DFT results

crystal & symmetry & method & plasma frequency [eV] & rms Fermi velocity [×10⁵ m/s] & resistivity times mean free path [×10⁻¹⁶ Ω m²] & lowest plasma frequency [eV] & highest plasma frequency [eV] & resistivity times mean free path along best axis [×10⁻¹⁶ Ω m²] \\
\hline
Au2CuIn & I-4m2 & r2SCAN & 7.87 & 12.0 & 9.81 & 7.22 & 8.17 & 9.36 \\
HfTi2Ir2In3 & Amm2 & r2SCAN & 2.04 & 3.54 & 44.2 & 1.56 & 2.76 & 27.1 \\
Hf5MnCo4 & P4/mmm & r2SCAN & 3.62 & 4.16 & 16.9 & 3.19 & 3.81 & 15.8 \\
FeRh3Ga4 & P4/mmm & r2SCAN & 3.40 & 4.31 & 21.5 & 3.15 & 3.52 & 19.7 \\